Calculated properties

According to r²SCAN with HSE06 band edges, an Al vacancy (V_{Al}) in GaAl4P5 (space group Imm2) (4d site at (0, 0.4, 0)) (remark: further charges may be stable) has a number of unpaired electrons (q = +3) of 0.00, a number of unpaired electrons (q = +1) of 0.00, a number of unpaired electrons (q = -1) of 2, a number of unpaired electrons (q = -2) of 1 and a number of unpaired electrons (q = -3) of 0.00.
According to r²SCAN+D3(BJ), InGaSSe (space group P6_3mc) (+0.75% shear, axes [1-100] and [0001]) has a frequency of the lowest Γ-point optical mode (negative values denote imaginary frequencies) of 18.09 1/cm.
At the PET-OMat-S (machine-learned potential) level, RhAl3 (space group P6_3/mmc) shows a bulk modulus K of 131 GPa.
According to HSEsol, LuCo3 (space group R-3m) has a formation enthalpy of -0.1 eV per atom.
According to r²SCAN+rVV10, Re(0001) on C-ended W2C(110) (ζ-Fe2N structure) has a work of separation (WoS) of 4.24 J/m², a work of adhesion (capped at twice the metal surface energy) of 4.24 J/m², a contact angle θ of 71 ° and a vertical distance across the interface of 1.60 Å.
At the PET-OMat-S (machine-learned potential) level, Ag substituting for Si (Ag_{Si}) in C54 TiSi2 (substituted fraction x = 1/24) shows a ΔE_sub of 1.9 eV.
At the r2SCAN level, Ta2WRh9 (space group P4/mmm) shows an electronic density of states at the Fermi level N(E_F) of 0.48 per eV per atom.
At the r²SCAN+rVV10 level, melt-quenched amorphous Ge0.05As0.21Te0.74 (remark: a learned potential made the glass) shows a mass per unit volume of 5.48 g cm⁻³.
At the r²SCAN+rVV10 level, YTaS4 (space group C2/c) shows a cell volume per atom of 24 Å³ per atom.
At the GW (G₀W₀@HSE06) level, Bi2O2Te (space group I4/mmm) shows a computed direct band gap of 1.79 eV, a QP weight at the VBM of 0.78 and a Z_CBM of 0.81.
At the r2SCAN level, Pb3Ba on a-ZrO2 (remark: a learned potential made the glass) shows a work function of the metal surface exposed by separating the interface of 2.398 eV and a work of separation W_sep without relaxation of 1.510 J/m².
At the r2SCAN level, V4AlSn (space group P3m1) shows a bulk modulus K of 118 GPa.
According to PET-MAD-S 1.6 (machine-learned potential), InAu3Sb (space group Pmmn) has a cell volume per atom of 21 Å³ per atom.
At the r²SCAN+rVV10 level, Cs4Cu2BiAs (space group Amm2) shows a hull distance of 39 meV per atom, an energy of cohesion of 2.52 eV per atom, a theoretical density of 5.30 g cm⁻³ and an energy of formation including the spin-orbit interaction of -0.387 eV per atom.
According to r²SCAN+rVV10, YIn2GaBr6 (space group R3) has a Ga 4p orbital occupancy per atom of 0.9, a Br 4p orbital occupancy per atom of 5.4 and a centre of gravity of the occupied Br 4p states with respect to the top of the valence band of -2.38 eV.
At the r2SCAN level, Ti4AgIn (space group Cmmm) shows an elastic constant C11 of 132 GPa, an elastic constant C12 of 74.8 GPa, an elastic constant C13 of 123 GPa, an elastic constant C22 of 176 GPa, an elastic constant C23 of 74.9 GPa and an elastic constant C33 of 131 GPa.
At the r2SCAN level, CsAlF4·2H2O (space group C2/c) (at 300 K) shows a wavenumber below which modes carry 50% of the heat in a polycrystal with 100 nm grains of 49 1/cm and a wavenumber below which modes carry 90% of the heat in a polycrystal with 100 nm grains of 357 1/cm.
According to r2SCAN, Sr2Cu2CoO2S2 (space group I4/mmm) has a Cu 3d orbital occupancy per atom of 9.8, a centre of gravity of the occupied Cu 3d states with respect to the top of the valence band of -2.06 eV, a Co 3d orbital occupancy per atom of 7.2, a centre of gravity of the occupied Co 3d states with respect to the top of the valence band of -2.52 eV, an O 2p orbital occupancy per atom of 5.3 and a centre of gravity of the occupied O 2p states with respect to the top of the valence band of -3.77 eV.
At the r²SCAN+U level, MnSb2O6 (space group P-31m) (at 600 K) shows a 50% thermal conductivity accumulation frequency of 83 1/cm and a 90% thermal conductivity accumulation frequency of 292 1/cm.
At the r2SCAN level, NbW2Ir3 (space group P4/mmm) shows a modulus of rigidity (G) of 175 GPa, a Young's modulus of elasticity of 446 GPa, a ν of 0.27, a theoretical density of 18.9 g cm⁻³, a bulk modulus −V(∂P/∂V) of 328 GPa and a universal anisotropy index A^U of 0.69.
Experiment gives unstrained SiO2 (amorphous, fused quartz) a refractive index of 1.46 (visible). Experiment gives unstrained SiO2 (phase not stated) an electronic permittivity of 2.3 (from n squared). According to PBEsol, moganite (SiO2) (+3% biaxial (100) strain at constant perpendicular cell length) has a frequency of the lowest Γ-point optical mode (negative values denote imaginary frequencies) of 41.60 1/cm, a ⟨ε_∞⟩ of 2.377 and a directionally averaged long-wavelength refractive index of 1.542.
At the HSE06 level, NaScSe2 (space group R-3m) shows a magnetization M of 0.0 μ_B/atom.
According to r²SCAN with HSE06 band edges, interstitial Dy in Li3DySb2 (space group P-3m1) (in the growth that favours it most) has a defect formation energy with E_F halfway between the VBM and CBM of 1.63 eV.
According to r2SCAN, Mn2VAl (space group Fm-3m) (remark: metallic, and in good metals electrons carry most of the heat) has a Pugh's ratio B/G of 1.31, a compressional wave velocity of 6.19 km s⁻¹, a transverse elastic wave velocity v_t of 3.81 km s⁻¹, an average sound velocity of 4.20 km s⁻¹, a Debye temperature θ_D of 521 K and a κ_min of 1.3 W/m-K.
According to r2SCAN, calcite-type YbBO3 (temp. 600 K) has a phonon thermal conductivity (κ_ph) of 3.0 W/m-K, a lattice thermal conductivity without isotope scattering of 3.1 W/m-K, a lattice thermal conductivity of a polycrystal with 100 nm grains of 2.3 W/m-K, a lattice component of thermal diffusivity of 0.95 mm²/s, a volumetric heat capacity at constant volume of 3.11 MJ/(m³ K) and a heat-capacity-weighted anharmonic linewidth (% of frequency) of 4.2.
According to r2SCAN, HfZr2TiN (space group P4/mmm) has a cell volume per atom of 18 Å³ per atom.
According to SOGGA11, AgIn2AsS2 (space group I-4m2) has a frequency of the lowest Γ-point optical mode (negative values denote imaginary frequencies) of 39.20 1/cm.
At the r2SCAN level, TaNb4C5 (space group Immm) shows an elastic constant C11 of 592 GPa, an elastic constant C12 of 132 GPa, an elastic constant C13 of 228 GPa, an elastic constant C22 of 692 GPa, an elastic constant C23 of 131 GPa and an elastic constant C33 of 593 GPa.
According to r2SCAN, Ca2ScGaSe5 (space group Cmc2_1) has a modulus of rigidity (G) of 25.8 GPa, a Young's modulus of elasticity of 65.5 GPa, a ν of 0.27, a theoretical density of 4.50 g cm⁻³, a bulk modulus −V(∂P/∂V) of 46.9 GPa and a universal anisotropy index A^U of 0.59.
According to r²SCAN+rVV10, Ba6Bi3O (space group Cmc21) has a modulus of rigidity (G) of 7 GPa and a Young's modulus of elasticity of 19 GPa.
According to r²SCAN with HSE06's shift, amorphous Sb22Ge20Se58 (remark: a learned potential made the glass; this method failed a lab check: Tauc gap, between like materials) has a computed Tauc bandgap E_g of 1.211 eV.
According to r2SCAN, YZr2 (space group Cmcm) has a free-carrier plasma energy without interband screening of 2.85 eV, a smallest principal value of unscreened ħω_p of 2.48 eV, a lowest plasmon frequency of 9.38 eV, a −ε′/ε″ (633 nm) of 0.09, an opaque-surface solar absorptance α_sol of 39 % and a T_vis of a 10 nm film of 18 %.